Simulation summary

Mobile holes (h⁺) in Bi3SbS6 (P2_1/m) was studied in HSE06+SOC, where its maximum power factor per unit relaxation time (PF/τ) at 300 K equals 9.2 ×10¹⁰ W/(m K² s), its maximum power factor per unit relaxation time (PF/τ) at 600 K equals 17 ×10¹⁰ W/(m K² s) and its maximum power factor per unit relaxation time (PF/τ) at 900 K equals 22 ×10¹⁰ W/(m K² s). a PtSeTe/WSe2 van der Waals heterostructure was studied in r2SCAN+rVV10, where its E_bind equals 15.8 meV/Å², its interlayer distance d equals 3.68 angstrom and its interface dipole potential step equals -0.0117 eV. The (V(As)–C(As)) defect complex in cubic BAs was studied in r²SCAN (remark: C_As–v_As(0) can rearrange into a lower defect; at or just beyond a band edge in HSE06), where its donor level (+/0) above E_v equals -0.32 eV. Sn on Bi's site in Bi2Al4O9 (Pbam) (in the growth that favours it most) was studied in r2SCAN with HSE06 band edges, where its formation energy E_f of the defect with charge +1 for a Fermi level at the top of the valence band equals 0.12 eV, its formation energy E_f of the defect with charge 0 for a Fermi level at the top of the valence band equals 1.55 eV and its formation energy E_f of the defect with charge -1 for a Fermi level at the top of the valence band equals 3.71 eV.